Simulation summary

According to r2SCAN, triclinic Li3BiBrCl5 (P1) has a magnetic moment per formula unit of 0.00 μB.
At the r2SCAN level, cubic Zr4N3 (Pm-3m) (remark: the magnetic order is undecided) shows a magnetic moment per formula unit of 0.76 μB.
At the r²SCAN+rVV10 level, orthorhombic Cs2ZnTe2 (Ibam) shows a magnetic moment per formula unit of 0.00 μB.
At the r2SCAN level, orthorhombic CuHgSi2O6 (Imma) (remark: the magnetic order is undecided) shows a magnetic moment per formula unit of 1.0 μB.